DFT results

* GaAlNP (R3m): PBEsol cell volume V (hexagonal axes) 180.8 Å³, number of atoms in the cell 12, volume per atom 15.06 Å³
* tantalum tungsten chromium nitride Ta$_2$W$_3$CrN$_6$ (C2/m, No. 12): PET-OMat-S (machine-learned potential) cell volume V (Z = 2) 242.8 Å³
* lead cadmium tin telluride Pb$_4$CdSnTe$_6$ (P-3m1, No. 164): PET-MAD-S 1.6 (machine-learned potential) cell volume V 401.6 Å³, number of formula units Z 1, volume per atom 33.46 Å³
* barium hafnium oxide Ba$_2$HfO$_4$ (I4/mmm, No. 139): PET-OMAD-S (machine-learned potential) cell volume V (14 atoms) 229.6 Å³